{"formula": "ZrSeTe", "sg": "P63mc", "case": "free-standing 2D crystal, 5 layers", "xc": "mBEEF", "remark": "doubtful: the gap is so narrow that the bands may be crossed or inverted", "computed smallest direct gap [eV]": 0.675}